First-principles data

Zn3Fe4Mo6O24 (space group No. 2) | r²SCAN+U | effective density of valence states at 300 K 1.4e+20 per cm³ | distance to the next valence band of its spin 0.07 eV | distance to the valence top of the other spin 1.74 eV
Al3BS6 (space group No. 173) | r²SCAN, Reuss's bound at 300 K | Reuss bulk modulus at 300 K by r2SCAN 31.7 GPa
LiCuThSe3 (space group No. 63) | r2SCAN meta-GGA | quadrupole coupling size (Cu) 1.89 MHz | highest NQR line (Cu) 0.985 MHz | field gradient Vzz (Th) 11.1 ×10²¹ V/m² | field gradient's asymmetry (Th) 0.69 | quadrupole coupling size (Th) 837 MHz | highest NQR line (Th) 233 MHz
SnGeO3 (space group No. 15) | r2SCAN meta-GGA | rms displacement at 298 K (Sn, a) 0.090 Å | rms displacement at 298 K (Sn, b) 0.082 Å | rms displacement at 298 K (Sn, c) 0.100 Å | rms displacement at 298 K (Ge, a) 0.074 Å | rms displacement at 298 K (Ge, b) 0.079 Å | rms displacement at 298 K (Ge, c) 0.071 Å
(20-1)-oriented CaZrSi2O7 surface (space group No. 5) | r2SCAN meta-GGA (remark: may be polar) | surface energy 1.81 J/m²
Hf3PdPt2Zn2Al (space group No. 38) | r2SCAN meta-GGA | reflectance (450 nm) 55 % | reflectance (550 nm) 56 % | reflectance (633 nm) 54 % | reflectance (650 nm) 53 %
Mn3Ga2Al (space group P4/mmm), (103) surface | r2SCAN meta-GGA | work function 4.57 eV
(100)-oriented Ga2Si2O7 surface (space group No. 14) | r²SCAN+rVV10 | surface energy 0.93 J/m²
Na3InCl6 (space group No. 163), for T = 300 K | r²SCAN+rVV10 | lattice thermal conductivity (a) 0.89 W/(m K) | lattice thermal conductivity (b) 0.89 W/(m K) | lattice thermal conductivity (c) 1.0 W/(m K)
Cs2LaAcO4 (space group No. 10) | HSE06 hybrid DFT | calculated band gap 3.68 eV
InAlSb2 (space group No. 122), H_i center, in the growth limit that most favours this defect | r²SCAN+rVV10 with HSE06 band edges | formation energy with Fermi level at valence band top (charge +1) 1.38 eV | formation energy with Fermi level at valence band top (charge -1) 2.40 eV
monolayer MoS2 on Y(10-10) | r²SCAN+rVV10 | unrelaxed work of separation 2.342 J/m² | spacing 1.934 Å | work function of the contact 3.494 eV | change of vacuum level on adding the sheet 1.336 eV